Al2GaN4Sc in P4mm, tetragonal
functional: r²SCAN
remark: doubtful
mean electron mass: 0.28 electron masses